## Pd3CuAl2 [P4/mmm]
r²SCAN results
mean Bader charge on palladium atoms: -1.32 e
mean Bader charge on copper atoms: 0.16 e
mean Bader charge on aluminum atoms: 1.90 e